A sheet of CuCl2 (-2.4% uniaxial strain in its plane, at right angles to a shortest lattice vector) was studied in DFT (r2SCAN), where its in-plane lateral strain equals 0.214 %.